Simulation summary

crystal	symmetry	system	method	result
monoclinic Ta-Mo compound Ta7Mo(001) surface	No. 12	terminated by half a plane of Mo over Ta	r2SCAN meta-GGA	outward displacement of the outermost Mo atoms relative to the slab centre -0.32 Å
tetragonal Pd-Cu-Zn compound Pd3CuZn4	No. 123	-	r2SCAN meta-GGA	unscreened free-carrier plasma energy ħω_p 6.96 eV; smallest principal Drude plasma energy ħω_p 6.78 eV; lowest plasmon frequency 12.29 eV; −ε′/ε″ (633 nm) 1.4; percentage of solar radiation absorbed by an opaque slab 27 %; visible light transmission (VLT) through a 10 nm film 43 %